Simulation summary

r²SCAN run on LiPb₂B₅O₁₀ in P2₁/m, No. 11 finished: energy above hull = 0.0 meV/atom, cohesive energy = 6.03 eV/atom, density = 5.17 g/cm³, formation energy with spin-orbit coupling = -2.296 eV/atom
r2SCAN+rVV10 run on Ba₂InO₃I in P4/nmm, No. 129 finished: energy above hull = 0.0 meV/atom, cohesive energy = 4.88 eV/atom, density = 6.16 g/cm³, formation energy with spin-orbit coupling = -2.433 eV/atom
r2SCAN+rVV10 run on Na3Y3NpSe8 in R-3m finished: energy above hull = 25 meV/atom, cohesive energy = 4.76 eV/atom, density = 4.97 g/cm³, formation energy with spin-orbit coupling = -1.897 eV/atom
r²SCAN run on Tl2AgNpS4 in P2/m finished: energy above hull = 84 meV/atom, cohesive energy = 3.77 eV/atom, density = 7.45 g/cm³
r²SCAN run on NaClO₄·H₂O in C2/c, No. 15 finished: energy above hull = 46 meV/atom, cohesive energy = 3.14 eV/atom, density = 2.15 g/cm³; vs measured: density 2.02 g/cm³
r2SCAN+U run on Ba2Tb2Cu2Ti2O11 in P4/mmm (remark: 4f levels left out) finished: energy above hull = 37 meV/atom, density = 6.97 g/cm³, net moment without 4f moments = 0.00 μB per formula unit
r2SCAN+rVV10 run on CCl₄ in P2₁/c, No. 14 finished: energy above hull = 0.0 meV/atom, cohesive energy = 2.90 eV/atom, density = 2.13 g/cm³
r²SCAN run on HfSnF6 in Fm-3m finished: energy above hull = 75 meV/atom, cohesive energy = 5.24 eV/atom, density = 4.00 g/cm³, formation energy with spin-orbit coupling = -3.369 eV/atom
r²SCAN run on RbAsF₆ in R3̄, No. 148 finished: energy above hull = 0.0 meV/atom, cohesive energy = 3.77 eV/atom, density = 3.79 g/cm³
r2SCAN+U run on K₃UCl₆ in P2₁/c, No. 14 finished: energy above hull = 25 meV/atom, density = 2.90 g/cm³
r2SCAN+rVV10 run on C₅H₅ClCuN₂O₃ in C2/c, No. 15 finished: energy above hull = 198 meV/atom, cohesive energy = 4.80 eV/atom, density = 2.25 g/cm³
r2SCAN+rVV10 run on Ba₂AlGeP in P2₁/m, No. 11 finished: energy above hull = 50 meV/atom, cohesive energy = 4.03 eV/atom, density = 4.16 g/cm³